Calculated properties

[DFT (PBEsol)] Ni₃AuIn₈ in Pm3̄m, no. 221: volume of the conventional unit cell (Z = 1) = 242.8 Å³